Calculated properties

According to r2SCAN+rVV10 with HSE06 band edges, tetragonal TeO2 (101) covered by tetragonal MgF2 (100) has a VBO (MgF2 − TeO2) of -3.93 eV and a CBO (MgF2 − TeO2) of 1.58 eV.